DFT results

Crystal  Symmetry  Case  Theory  Remark  Result
TiK2F5 (101)  Pnma  terminated by 2 K, with KF2 beneath  r²SCAN+U  -  moment within spheres of topmost atoms (Ti) 0.70 μB
RuCaBa3O6 (01-12)  R-3c  terminated by half a plane of BaCa, with O beneath  r2SCAN meta-GGA  -  moment within spheres of topmost atoms (Ru) 1.20 μB
La5Si2Bi2 (110)  Cmce  terminated by half a plane of La, with La and Si beneath  r²SCAN+rVV10  -  moment within spheres of topmost atoms (La) 0.44 μB
Mn3C2 (10-11)  R-3c  Mn-terminated, with C, Mn and C beneath  r2SCAN meta-GGA  -  moment within spheres of topmost atoms (Mn) 2.90 μB
PtFe4 (100)  I4/m  Fe-terminated, with Fe and Pt beneath  r2SCAN meta-GGA  -  moment within spheres of topmost atoms (Fe) 3.13 μB; moment within spheres of topmost atoms (Pt) 0.45 μB
MnBaF4 (100)  Cmc21  terminated by half a plane of MnBaF4, with MnBaF4 beneath  r²SCAN+U  -  moment within spheres of topmost atoms (Mn) 4.12 μB
Pt2FeTi (112)  I4/mmm  Pt2FeTi-terminated, with Pt2FeTi beneath  r2SCAN meta-GGA  -  moment within spheres of topmost atoms (Ti) 0.37 μB; moment within spheres of topmost atoms (Fe) 3.30 μB
Ag2CrO6P (20-1)  C2/m  terminated by 2 Ag, with O beneath  r2SCAN meta-GGA  -  moment within spheres of topmost atoms (Cr) 0.80 μB
V7O13 (001)  P-1  O-terminated, with V2O, O and O beneath  r2SCAN meta-GGA  -  moment within spheres of topmost atoms (V) 0.81 μB
CoGdSi2 (110)  Cmcm  Gd-terminated, with Si beneath  r2SCAN meta-GGA  -  moment within spheres of topmost atoms (Gd) 7.09 μB
CaMnSi  P4/nmm  (001) surface, ending in Ca over Si  r2SCAN meta-GGA  -  moment within spheres of topmost atoms (Mn) 3.73 μB
Pd2Ni3 (10-11)  R-3m  terminated by half a plane of Ni, with Pd, Ni and Ni beneath  r2SCAN meta-GGA  -  moment within spheres of topmost atoms (Ni) 0.91 μB
Ti3Se4 (20-1)  C2/m  Se-terminated, with Se and Ti beneath  r2SCAN meta-GGA  -  moment within spheres of topmost atoms (Ti) 0.58 μB
Gd2Mo4O15  P-1  (1-10) surface, ending in O over Gd and O  r2SCAN meta-GGA  -  moment within spheres of topmost atoms (Gd) 6.80 μB
MnRhGe  Ima2  (110) surface, ending in half a plane of Rh over Mn  r2SCAN meta-GGA  -  moment within spheres of topmost atoms (Mn) 3.88 μB
Mn2CrSbO6  P21/c  (101) surface, ending in O over O and O  r²SCAN+U  -  moment within spheres of topmost atoms (Mn) 3.19 μB; moment within spheres of topmost atoms (Cr) 2.28 μB
GeVTe6  C2/m  (100) surface, ending in 2 Te over 2 Te and Te  r²SCAN+rVV10  -  moment within spheres of topmost atoms (V) 1.42 μB
FeSc2Si2 (20-1)  C2/m  Sc-terminated, with ScSi beneath  r2SCAN meta-GGA  -  moment within spheres of topmost atoms (Fe) 1.94 μB
FeCu4La4BaO13 (100)  P4/m  terminated by half a plane of Ba, with CuO beneath  r2SCAN meta-GGA  -  moment within spheres of topmost atoms (Fe) 3.51 μB
LiSm2OsO6  P21/c  (010) surface, ending in O over O  r2SCAN meta-GGA  4f moments left out  moment within spheres of topmost atoms (Os) 1.17 μB
eta carbide (Fe2C)  -  (101) slab, Fe-terminated, with C beneath  r2SCAN meta-GGA  -  moment within spheres of topmost atoms (Fe) 2.43 μB
CuCaP2O7 (100)  P21/c  Ca-terminated, with O beneath  r2SCAN meta-GGA  -  moment within spheres of topmost atoms (Cu) 0.69 μB
Co3B2O6 (010)  Pnnm  O-terminated, with half a plane of B, 2 O and 3 Co beneath  r²SCAN+U  -  moment within spheres of topmost atoms (Co) 2.45 μB
Ga4Co (110)  Im-3m  terminated by half a plane of Ga, with CoGa2 beneath  r2SCAN meta-GGA  -  moment within spheres of topmost atoms (Co) 0.29 μB
delafossite FeCuO2 (01-15)  R-3m  terminated by half a plane of Cu, with O beneath  r²SCAN+U  -  moment within spheres of topmost atoms (Fe) 3.88 μB
GdKGeS4 (001)  P21  K-terminated, with S beneath  r²SCAN+rVV10  -  moment within spheres of topmost atoms (Gd) 6.98 μB
Nb2MnSe4 (40-1)  C2/m  terminated by half a plane of Se, with half a plane of Mn, half a plane of Nb, half a plane of Se, half a plane of Se, half a plane of Nb, Se, half a plane of Mn, half a plane of Se and Nb beneath  r2SCAN meta-GGA  -  moment within spheres of topmost atoms (Mn) 4.13 μB
AlGa3Co4 (100)  P4/mmm  terminated by half a plane of Co, with Ga3Al beneath  r2SCAN meta-GGA  -  moment within spheres of topmost atoms (Co) 1.58 μB
Ge2MoO6 (100)  C2/c  terminated by half a plane of O, with Ge, half a plane of O and O beneath  r²SCAN+U  -  moment within spheres of topmost atoms (Mo) 0.48 μB
Pd2Ni (103)  I4/mmm  Pd2Ni-terminated, with Pd2Ni beneath  r2SCAN meta-GGA  -  moment within spheres of topmost atoms (Pd) 0.23 μB; moment within spheres of topmost atoms (Ni) 1.23 μB
VHfGe (103)  I4/mmm  terminated by half a plane of V, with Ge beneath  r2SCAN meta-GGA  -  moment within spheres of topmost atoms (V) 2.23 μB